DFT results

At the r2SCAN level, NiAgSe₂ [R-3m, No. 166] shows an electric field gradient (EFG) V_zz at silver nuclei of -1.59 ×10²¹ V/m², a η_Q(Ag) of 0.00, an electric field gradient (EFG) V_zz at nickel nuclei of 0.94 ×10²¹ V/m², a η_Q(Ni) of 0.00, a magnitude of the Ni quadrupole coupling constant of 3.69 MHz and a max. NQR freq. (Ni) of 1.85 MHz.

At the r2SCAN+U level, Ni₂Li₃SbO₆ [C2/m, No. 12] shows a √⟨u²⟩ per Cartesian component for Li at 0 K of 0.094 angstrom, a √⟨u²⟩ per Cartesian component for Ni at 0 K of 0.038 angstrom, a √⟨u²⟩ per Cartesian component for Sb at 0 K of 0.029 angstrom and a √⟨u²⟩ per Cartesian component for O at 0 K of 0.053 angstrom.

According to a fit to the RPA's screening (on r2SCAN's bands), InSbTe₃ [R3m, No. 160] has an inverse screening length of 1.16 Å⁻¹.

At the r2SCAN+U level, V₂SiO₄ [Pnma, No. 62] shows a vibrational Helmholtz free energy at 50 K of 82 meV per atom, a vibrational Helmholtz free energy at 100 K of 82 meV per atom, a vibrational Helmholtz free energy at 200 K of 76 meV per atom, a vibrational Helmholtz free energy at 298 K of 64 meV per atom, a vibrational Helmholtz free energy at 600 K of -7 meV per atom and a vibrational Helmholtz free energy at 1000 K of -153 meV per atom.